First-principles data

1. Ni3AgIn2 (P-6m2): DFT-PBEsol unit cell volume (Z = 1) 97.87 Å³
2. Cd3Hg3SSe5 (P3m1): PET-OMAD-S (machine-learned potential) unit cell volume 334.6 Å³, number of atoms in the cell 12
3. AsBrSr2 (R-3m): DFT-PBEsol unit cell volume (hexagonal axes, 12 atoms) 383.1 Å³
4. protoenstatite (MgO3Si): DFT-r2SCAN volume of the unit cell 429.6 Å³, number of atoms in the cell 40
5. CuGe3 (Cmmm): DFT-r2SCAN volume of the unit cell 1260 Å³, number of formula units Z 16
6. MgCu2-type Fe2Sc: DFT-r2SCAN cell volume V (Z = 8) 349.0 Å³, volume per atom 14.54 Å³
7. PtAu5 (C2/m): DFT-PBEsol unit cell volume (12 atoms) 199.6 Å³
8. NbTiMo2Si4 (Pm): DFT-PBEsol unit cell volume (8 atoms) 114.9 Å³
9. Cu7Si (Fm-3m): PET-OMat-S (machine-learned potential) unit cell volume (32 atoms) 378.5 Å³
10. Sc6PSb5 (C2/m): DFT-r2SCAN unit cell volume 584.3 Å³, number of atoms in the cell 24
11. Ag2Ir2O5 (C2/m): DFT-r2SCAN volume of the conventional unit cell 538.2 Å³, number of formula units Z 4
12. Ga3IrTb (Pnma): DFT-r2SCAN cell volume (20 atoms) 372.4 Å³